DFT results

Formula	Symmetry	Functional	Result	measured
Ga2BAs3	P3m1	PET-OMAD-S (machine-learned potential)	standard entropy at 298.15 K 171.84 J/(mol K)	-
Li3Pa3Se8	R-3m	r²SCAN+rVV10	distance to the convex hull 62 meV/atom; atomization energy per atom 4.86 eV atom⁻¹; Fermi-level density of states 0.27 per eV per atom; γ_bare 8.8 mJ/(mol K²); mass per unit volume 5.85 g/cm³; formation energy E_f calculated with spin–orbit coupling (SOC) -1.507 eV atom⁻¹	-
ScCo4Ge6	I-42m	r²SCAN	distance to the convex hull 14 meV/atom; atomization energy per atom 4.44 eV atom⁻¹; Fermi-level density of states 0.46 per eV per atom; γ_bare 12.0 mJ/(mol K²); mass per unit volume 7.40 g/cm³	-
CaZrO3	Cmcm	r²SCAN	Cv(50 K) 11.5 J/(mol K); Cv(100 K) 37.5 J/(mol K); Cv(200 K) 79.0 J/(mol K); Cv(298 K) 99.0 J/(mol K); Cv(600 K) 117.0 J/(mol K); Cv(1000 K) 122.0 J/(mol K)	CaZrO3 (Pnma): heat capacity 23.88 cal/(mol K) (298 K)